First-principles data

crystal & space group & method & result \\
\hline
cubic Ge3Sn & Fm-3m & PW91 & volume of the unit cell (16 atoms) 341.4 Å³ \\
K3VO4 & I-42m & r2SCAN+rVV10 & volume of the unit cell (16 atoms) 316.1 Å³ \\
trigonal MgZn3S3Te & P3m1 & r²SCAN & volume of the unit cell 359.9 Å³; number of formula units Z 2 \\
monoclinic Mg6TeS5 & Cm & r2SCAN+D3(BJ) & volume of the unit cell (24 atoms) 601.5 Å³ \\
trigonal Pb3HgS2Te2 & P3m1 & OFR2 & volume of the unit cell 285.2 Å³; number of atoms in the cell 8; volume per atom 35.65 Å³ \\
SiC & Pnnm & LDA & volume of the unit cell (Z = 4) 84.81 Å³ \\
SrMg2Bi2 & P-3m1 & LAK & volume of the unit cell 167.6 Å³; number of atoms in the cell 5 \\
rhombohedral Ti2B2C & R-3m & r²SCAN & volume of the unit cell (hexagonal axes, Z = 3) 137.8 Å³ \\
IrCoNiSi6 & I4mm & GGA-PBE & volume of the unit cell 250.4 Å³; number of atoms in the cell 18 \\
orthorhombic La2Mn2O3Te2 & Immm & GGA-PBEsol & volume of the unit cell 341.8 Å³; number of formula units Z 2; volume per atom 18.99 Å³ \\
monoclinic Rb2HfO3 & C2/m & r2SCAN+rVV10 & volume of the unit cell 397.4 Å³; number of formula units Z 4; volume per atom 16.56 Å³ \\
Al & Im-3m & GGA-PBE & volume of the unit cell (2 atoms) 33.77 Å³ \\